Formula	Space group	Functional	Result
Na₂Br₃Cl	R-3m	r²SCAN	unit cell volume (hexagonal axes) 529.0 Å³; number of formula units Z 3
AgPtRhNb	I-4m2	LDA	unit cell volume 120.8 Å³; number of formula units Z 2; volume per atom 15.10 Å³